Calculated properties

Within r2SCAN+rVV10, C6HCl4NO2 [No. 2] is found to have a mean Bader charge (C) of 0.16 e, a mean Bader charge (H) of 0.14 e, a mean Bader charge (O) of -0.45 e, a mean Bader charge (N) of 0.43 e and a mean Bader charge (Cl) of -0.16 e.
Within HSE06 + spin-orbit coupling, conduction electrons in eulytine (bismuth orthosilicate) is found to have a highest power factor over relaxation time (300 K) of 9.0 ×10¹⁰ W/(m K² s), a highest power factor over relaxation time (600 K) of 9.9 ×10¹⁰ W/(m K² s) and a highest power factor over relaxation time (900 K) of 10 ×10¹⁰ W/(m K² s).
Within r2SCAN, Ag2Au9Al4 [No. 164] is found to have a volume of 17.7 Å³ per atom.
CaNiSi2 [Cmcm] was studied in r2SCAN, where its density of states within about 0.2 eV of the Fermi level equals 0.389 states/eV per atom.
the MoO3(100) (Pnma)/MgTe(11-20) (P63mc) interface was studied in r2SCAN+rVV10, where its work of separation equals 0.346 J/m², its shortest distance across equals 2.01 Å and its interface dipole equals 0.543 eV.
Sn5Ge4Si3 [No. 156] was studied in r2SCAN, where its formation energy equals 0.15 eV per atom.
Within r2SCAN, Pd3Si4 [No. 12] (ε_biax = +2% in the (001) plane, all other strains zero) (remark: doubtful) is found to have an energy relative to the unstrained cell of 11.42 meV/atom.
a film of SnW on amorphous Al2O3 was studied in r2SCAN with HSE06 band edges (remark: a learned potential made the glass; doubtful), where its hole barrier equals 4.018 eV.
V2Pd8Al [No. 12] was studied in r2SCAN, where its bulk modulus equals 175 GPa.
Within r2SCAN with HSE06 band edges, a tantalum self-interstitial in wolframite-type indium tantalate (in the growth environment that most promotes this defect) (remark: further charges may be stable) is found to have a formation energy with Fermi level at valence band top (charge +5) of -11.93 eV, a formation energy with Fermi level at valence band top (charge +4) of -8.77 eV, a formation energy with Fermi level at valence band top (charge +3) of -5.71 eV, a formation energy with Fermi level at valence band top (charge +1) of 2.23 eV and a formation energy with Fermi level at valence band top (charge 0) of 6.69 eV.
Cs2Li2GeO4 [No. 2] was studied in r2SCAN, where its elastic constant (C44) equals 22.6 GPa, its elastic constant (C55) equals 21.6 GPa, its elastic constant (C66) equals 21.4 GPa, its elastic constant (C14) equals -1.8 GPa, its elastic constant (C15) equals 4.6 GPa and its elastic constant (C16) equals -1.3 GPa.
A (10-10)-oriented surface of ZrNb3Fe6Ga2 [No. 156] was studied in r2SCAN, where its surface energy equals 2.40 J/m².
Within r2SCAN, Sc2Ag4In3 [No. 164] is found to have a formation energy of -0.26 eV per atom.
TiV5Mn4 [No. 123] was studied in r2SCAN, where its mean interband ε2 from 800 to 2500 nm equals 33.
Boron-site phosphorus in ditungsten boride [No. 140] (1 out of 8) was studied in r2SCAN+SOC, where its substitution energy equals 0.97 eV.
Within BEEF-vdW, Lu5Sn3 [No. 193] is found to have a formation energy of -0.60 eV per atom.